crystal, space group, method, result
Be12BC5, P-3m1, GGA-PBEsol, unit cell volume 123.3 Å³; number of formula units Z 1; volume per atom 6.850 Å³
YHfSnN₃, "P2₁/m, No. 11", r²SCAN+rVV10, volume of the conventional unit cell (Z = 2) 191.4 Å³
Ba₃Ge₂N₂, "P2₁/m, No. 11", r²SCAN+rVV10, unit cell volume (Z = 2) 358.1 Å³
cobalt monophosphide, "Pnma, No. 62", SevenNet-l3i5 (machine-learned potential), cell volume V 91.50 Å³; number of formula units Z 4
ScAg₃As₂O₈, "C2/m, No. 12", GGA-PBEsol, unit-cell volume (28 atoms) 369.5 Å³
Sr₄ZnAl, "P4/mmm, No. 123", r²SCAN, conventional cell volume 228.5 Å³; number of atoms in the cell 6
MgHg₃Se₄, "P-4m2, No. 115", r²SCAN+rVV10, unit cell volume 225.8 Å³; number of formula units Z 1
zinc metasilicate, "R3c, No. 161", GGA-PBEsol, "volume of the unit cell (hexagonal axes, Z = 6) 253.2 Å³"
CaPb₂Te₃, "Immm, No. 71", MACE-MPA-0 (machine-learned potential), cell volume 417.5 Å³; number of atoms in the cell 12
Cs₂PtIClBr₂, "Pm, No. 6", PET-OMat-S (machine-learned potential), cell volume (Z = 1) 316.3 Å³
lithium zinc vanadate, "Pc, No. 7", r²SCAN, volume of the unit cell 182.3 Å³; number of formula units Z 2; volume per atom 13.02 Å³
CrSbF10, P21/c, r²SCAN+U+rVV10, conventional cell volume (Z = 4) 618.7 Å³; volume per atom 12.89 Å³